Computed values

According to DFT-r2SCAN, MnTe2 in Pnnm, No. 58 has a cell volume of 171.1 Å³ and a number of formula units Z of 2.
At the HSE03 level, MoAl5 in Amm2 shows a cell volume of 186.0 Å³ and a number of formula units Z of 2.
At the DFT-r2SCAN level, WAlB in Cmcm shows a cell volume (Z = 4) of 138.7 Å³.
According to DFT-r2SCAN, Ir4Pt2AlCo5 in I4/mmm, No. 139 (remark: doubtful) has a cell volume of 317.8 Å³ and a number of atoms in the cell of 24.
At the DFT-r2SCAN level, YCuZnIn in F-43m, No. 216 shows a cell volume (16 atoms) of 298.9 Å³ and a volume per atom of 18.68 Å³.
At the PET-MAD-S 1.6 (machine-learned potential) level, Sr2Ca4TeSe5 in C2, No. 5 shows a cell volume of 690.3 Å³, a number of formula units Z of 2 and a volume per atom of 28.76 Å³.
According to DFT-r2SCAN, Ca3Cu3ZnAl in Cmc21, No. 36 has a cell volume (Z = 4) of 665.0 Å³ and a volume per atom of 20.78 Å³.
According to DFT-PBEsol, Co6Al2C in P4/mmm has a cell volume of 93.09 Å³ and a number of formula units Z of 1.
According to rSCAN, wurtzite GaN in P63mc has a cell volume of 45.56 Å³ and a number of formula units Z of 2.
At the DFT-r2SCAN level, NiZnGaAl in F-43m, No. 216 shows a cell volume of 212.3 Å³, a number of atoms in the cell of 16 and a volume per atom of 13.27 Å³.
At the r²SCAN+rVV10 level, CsBaPTe4 in P21/m, No. 11 shows a cell volume (Z = 2) of 557.6 Å³ and a volume per atom of 39.83 Å³.
At the PET-OMAD-S (machine-learned potential) level, CdPbSSe in R3m, No. 160 shows a cell volume (hexagonal axes) of 286.1 Å³ and a number of formula units Z of 3.